Simulation summary

Within r2SCAN+rVV10, AgTe5 (Cmcm) is found to have a magnetic moment of 0.00 μB/formula unit.
SnAl2I8 (C2/m) was studied in r2SCAN+rVV10, where its magnetic moment equals 0.00 μB/formula unit.
Within LDA, SnCo2Hf (Pm-3m) (remark: doubtful) is found to have a magnetic moment of 0.16 μB/formula unit.
Within r2SCAN+rVV10, In4Sb3Se (I4/mmm) is found to have a magnetic moment of 0.00 μB/formula unit.
Zn2Cu3Sr (P6/mmm) was studied in r²SCAN, where its magnetic moment equals 0.00 μB/formula unit.
Ta3Zn2BiO12 (P-421m) was studied in r²SCAN, where its magnetic moment equals 0.00 μB/formula unit.
Within r²SCAN, AgPdTb2 (Fm-3m) (remark: 4f moments left out) is found to have a magnetic moment of 0.00 μB/formula unit.
SnMgAg2SeS3 (Cm) was studied in r2SCAN+rVV10, where its magnetic moment equals 0.00 μB/formula unit.